{"formula": "GaAl₃Ge₄O₁₄", "sg": "P1, no. 1", "xc": "TPSS", "remark": "doubtful: it includes the strain energy of another functional's geometry", "formation energy per atom [eV/atom]": -2.12}
{"formula": "In₄CaSrO₈", "sg": "R3m, no. 160", "xc": "r²SCAN", "gravimetric heat capacity at constant volume (298 K) [kJ/(kg K)]": 0.399}
{"formula": "Tl2Ni2O7", "sg": "Fd-3m", "case": "(111) surface, no spin", "xc": "r²SCAN", "remark": "may be polar", "surface formation energy [J/m2]": 1.20}
{"formula": "Sr2CeCu2Se5", "sg": "C2/m", "xc": "r²SCAN", "energy spacing of the two uppermost valence bands [eV]": 0.00}